| crystal | symmetry | functional | result |
|---|---|---|---|
| SnZn3Ti12 | Im-3m | PBEsol | unit cell volume (32 atoms) 509.9 Å³; volume per atom 15.94 Å³ |
| YbB6 | Pm-3m | vdW-DF3-opt2 | unit cell volume (Z = 1) 69.02 Å³ |
| Cd2BeSeTe2 | I-4m2 | HSE06 | unit cell volume (Z = 2) 343.0 Å³ |
| MnP-type NiGe | - | r2SCAN | unit cell volume 106.2 Å³; number of formula units Z 4 |
| TaCo2Cu | P3m1 | EAM (force field) | unit cell volume (Z = 1) 51.61 Å³ |
| GaScYN3 | Imm2 | LAK | unit cell volume (12 atoms) 147.1 Å³; volume per atom 12.26 Å³ |
| GaAu2BaGe | P4/nmm | r2SCAN | unit cell volume 226.9 Å³; number of atoms in the cell 10; volume per atom 22.69 Å³ |
| In4P3Sb | Pmm2 | PBEsol | unit cell volume (8 atoms) 219.9 Å³; volume per atom 27.49 Å³ |
| sudburyite (PdSb) | P6_3/mmc | r2SCAN | unit cell volume 82.54 Å³; number of atoms in the cell 4 |
| TiTa3C2Si2 | P3m1 | PET-OMat-S (machine-learned potential) | unit cell volume 108.7 Å³; number of formula units Z 1 |
| IrFe2Li3As3 | Pmmn | r2SCAN | unit cell volume 281.5 Å³; number of formula units Z 2 |
| NaMg2AlSeS3 | Cm | HSE06 | unit cell volume 376.8 Å³; number of atoms in the cell 16 |
| WLiO3 | R-3c | PBEsol | unit cell volume (hexagonal axes, 30 atoms) 312.3 Å³; volume per atom 10.41 Å³ |
| rock salt ScN | Fm-3m | PBEsol | unit cell volume 89.01 Å³; number of atoms in the cell 8 |
| Al15Zn8CuO32 | R-3m | r²SCANh | unit cell volume (hexagonal axes) 1576 Å³; number of atoms in the cell 168 |
| BeO | F-43m | r2SCAN | unit cell volume (Z = 4) 54.72 Å³ |
| Ba4SbTe2I | Fmmm | HSE06 | unit cell volume (Z = 4) 1421 Å³ |
| SnCa2O4 | Pbam | PBE | unit cell volume (14 atoms) 188.0 Å³ |
| Ru2Ge | P63/mmc | BEEF-vdW | unit cell volume 86.19 Å³; number of formula units Z 2; volume per atom 14.37 Å³ |
| α-cristobalite SiO2 | P41212 | r2SCAN | unit cell volume (Z = 4) 172.6 Å³ |
| PuAg2Cs3Cl8 | C2/m | r²SCAN+rVV10 | unit cell volume 940.8 Å³; number of formula units Z 2; volume per atom 33.60 Å³ |
| Hg5In2Se8 | I-4m2 | r²SCAN+rVV10 | unit cell volume 855.3 Å³; number of atoms in the cell 30 |
| KBr3 | I4/mcm | r²SCAN+rVV10 | unit cell volume (16 atoms) 541.3 Å³; volume per atom 33.83 Å³ |
| AlTa2W | P4_2/mmc | r2SCAN | unit cell volume (Z = 2) 132.8 Å³; volume per atom 16.61 Å³ |
| HfSiO4 | I4_1md | PBE | unit cell volume (24 atoms) 249.9 Å³ |
| tetragonal BiOI | P4/nmm | PBE+D3(BJ) | unit cell volume 146.0 Å³; number of formula units Z 2; volume per atom 24.33 Å³ |
| CuMg2 | P6_3/mmc | EAM (force field) | unit cell volume 115.3 Å³; number of formula units Z 2; volume per atom 19.22 Å³ |
| CaSr3N2Br2 | Pm | PBEsol | unit cell volume (8 atoms) 183.3 Å³; volume per atom 22.91 Å³ |
| CaAs | Fm-3m | MS-PBEl | unit cell volume 224.1 Å³; number of formula units Z 4; volume per atom 28.01 Å³ |
| AuPtDy | P-62m | r2SCAN | unit cell volume 182.3 Å³; number of atoms in the cell 9; volume per atom 20.26 Å³ |
| Mo2Nb | Fmmm | PBE | unit cell volume 197.7 Å³; number of formula units Z 4 |
| MgB2GeO6 | R-3 | HSE06 | unit cell volume (hexagonal axes, Z = 3) 260.7 Å³ |